AgUSe3 (space group R-3) was studied in r2SCAN+rVV10, where its electron density of states mass equals 8.4 m_e, its effective density of conduction states at 300 K equals 6.1e+20 per cm³, its distance to the next conduction band of its spin equals 0.02 eV, its hole mass equals 1.7 m_e, its hole density of states mass equals 6.1 m_e and its effective density of valence states at 300 K equals 3.8e+20 per cm³.

Within r2SCAN+rVV10, C15H20Cl2SiZr (space group P-1) is found to have an electron density of states mass of 11 m_e, an effective density of conduction states at 300 K of 8.9e+20 per cm³, a distance to the next conduction band of 0.01 eV, a hole mass of 28 m_e, a hole density of states mass of 14 m_e and an effective density of valence states at 300 K of 1.3e+21 per cm³.

Within r2SCAN+rVV10, C10H16Ga2 (space group P2_1/c, monoclinic) is found to have an electron density of states mass of 2.0 m_e, an effective density of conduction states at 300 K of 6.8e+19 per cm³, a distance to the next conduction band of 0.00 eV, a hole mass of 4.2 m_e, a hole density of states mass of 7.9 m_e and an effective density of valence states at 300 K of 5.6e+20 per cm³.

Within r2SCAN+U, Ce7BBr12 (space group R-3, rhombohedral) is found to have an electron density of states mass of 2.3 m_e, an effective density of conduction states at 300 K of 9e+19 per cm³, a distance to the next conduction band of its spin of 0.04 eV, a hole mass of 3.8 m_e, a hole density of states mass of 5.1 m_e and an effective density of valence states at 300 K of 2.9e+20 per cm³.

Within r2SCAN+rVV10, ZnBa2AsN (space group P2_1/m, monoclinic) is found to have an electron density of states mass of 2.3 m_e, an effective density of conduction states at 300 K of 8.6e+19 per cm³, a distance to the next conduction band of 0.00 eV, a hole mass of 0.34 m_e, a hole density of states mass of 1.5 m_e and an effective density of valence states at 300 K of 4.8e+19 per cm³.

Within r2SCAN meta-GGA, MgCu2O4 (space group I4_1/amd, tetragonal) is found to have an electron density of states mass of 5.6 m_e, an effective density of conduction states at 300 K of 3.3e+20 per cm³, a distance to the next conduction band of 0.00 eV, a hole mass of 4.3 m_e, a hole density of states mass of 6.8 m_e and an effective density of valence states at 300 K of 4.4e+20 per cm³.

GaK2Sb2 (space group Pnma, orthorhombic) was studied in r2SCAN+rVV10, where its electron density of states mass equals 1.3 m_e, its effective density of conduction states at 300 K equals 3.5e+19 per cm³, its distance to the next conduction band equals 0.28 eV, its hole mass equals 3.5 m_e, its hole density of states mass equals 9.0 m_e and its effective density of valence states at 300 K equals 6.7e+20 per cm³.

Within r2SCAN+rVV10, TaCs2SBr5 (space group I4mm, tetragonal) is found to have an electron density of states mass of 2.3 m_e, an effective density of conduction states at 300 K of 9e+19 per cm³, a distance to the next conduction band of 0.70 eV, a hole mass of 1.9 m_e, a hole density of states mass of 4.4 m_e and an effective density of valence states at 300 K of 2.3e+20 per cm³.

Within r2SCAN+U, HfFeF6 (space group P-1, triclinic) is found to have an electron density of states mass of 14 m_e, an effective density of conduction states at 300 K of 1.4e+21 per cm³, a distance to the next conduction band of its spin of 0.03 eV, a hole mass of 44 m_e, a hole density of states mass of 26 m_e and an effective density of valence states at 300 K of 3.3e+21 per cm³.

AmCsCl6 (space group R-3m, rhombohedral) was studied in r2SCAN+rVV10, where its electron density of states mass equals 6.0 m_e, its effective density of conduction states at 300 K equals 3.7e+20 per cm³, its distance to the next conduction band of its spin equals 0.05 eV, its hole mass equals 4.1 m_e, its hole density of states mass equals 8.1 m_e and its effective density of valence states at 300 K equals 5.8e+20 per cm³.

C20H40N4P2 (space group P-1) was studied in r2SCAN+rVV10, where its electron density of states mass equals 5.7 m_e, its effective density of conduction states at 300 K equals 3.4e+20 per cm³, its distance to the next conduction band equals 0.06 eV, its hole mass equals 5.7 m_e, its hole density of states mass equals 6.0 m_e and its effective density of valence states at 300 K equals 3.7e+20 per cm³.

AmCrSrRaO6 (space group C2/c, monoclinic) was studied in r2SCAN+U, where its electron density of states mass equals 3.5 m_e, its effective density of conduction states at 300 K equals 1.6e+20 per cm³, its distance to the next conduction band of its spin equals 0.00 eV, its distance to the conduction bottom of the other spin equals 1.53 eV, its hole mass equals 2.8 m_e and its hole density of states mass equals 5.3 m_e.

C6H10O3 (space group P32) was studied in r2SCAN+rVV10, where its electron density of states mass equals 3.8 m_e, its effective density of conduction states at 300 K equals 1.8e+20 per cm³, its distance to the next conduction band equals 0.04 eV, its hole mass equals 19 m_e, its hole density of states mass equals 9.7 m_e and its effective density of valence states at 300 K equals 7.6e+20 per cm³.

Within r2SCAN meta-GGA, PtLa2KO5 (space group P4/mbm, tetragonal) is found to have an electron density of states mass of 16 m_e, an effective density of conduction states at 300 K of 1.6e+21 per cm³, a distance to the next conduction band of its spin of 0.00 eV, a hole mass of 5.5 m_e, a hole density of states mass of 5.9 m_e and an effective density of valence states at 300 K of 3.6e+20 per cm³.

UNF (space group P4/nmm, tetragonal) was studied in r2SCAN meta-GGA, where its electron density of states mass equals 11 m_e, its effective density of conduction states at 300 K equals 9.1e+20 per cm³, its distance to the next conduction band of its spin equals 0.00 eV, its hole mass equals 19 m_e, its hole density of states mass equals 27 m_e and its effective density of valence states at 300 K equals 3.5e+21 per cm³.

Within r2SCAN+rVV10, RhF5 (space group C2/c) is found to have an electron density of states mass of 27 m_e, an effective density of conduction states at 300 K of 3.5e+21 per cm³, a distance to the next conduction band of its spin of 0.00 eV, a hole mass of 9.0 m_e, a hole density of states mass of 12 m_e and an effective density of valence states at 300 K of 1.1e+21 per cm³.